{"compound": "SrLiSb", "space_group": "P6₃/mmc, #194", "method": "r2SCAN0", "volume of the unit cell (6 atoms) [Å³]": 167.9}